PET-OMat-S (machine-learned potential) gives LaYPt2 (Amm2) a unit cell volume (Z = 2) of 191.2 Å³.

DFT (PBEsol) predicts that Pb4SSe2Te (R3m, rhombohedral) has a unit cell volume (hexagonal axes) of 692.5 Å³ and a number of atoms in the cell of 24.

r2SCAN+rVV10 predicts that V2SiSe5 (P-1) has a unit cell volume of 1419 Å³, a number of formula units Z of 8 and a volume per atom of 22.17 Å³.

DFT (r2SCAN) gives AsCa2Cu2Sb (P-6m2, hexagonal) a unit cell volume of 129.9 Å³ and a number of formula units Z of 1.

hybrid DFT (HSE06) predicts that Hf2OZr2 (P-3m1, trigonal) has a unit cell volume of 94.02 Å³, a number of formula units Z of 1 and a volume per atom of 18.80 Å³.

revTPSS predicts that gamma-ClCu has a unit cell volume (8 atoms) of 154.9 Å³ and a volume per atom of 19.36 Å³.

DFT (PBEsol) predicts that Cr2MnP3 (P-3m1, trigonal) has a unit cell volume of 142.8 Å³ and a number of atoms in the cell of 12.

hybrid DFT (HSE06) predicts that Al7As16BiGa8 (I-42m, tetragonal) has a unit cell volume of 1516 Å³ and a number of atoms in the cell of 64.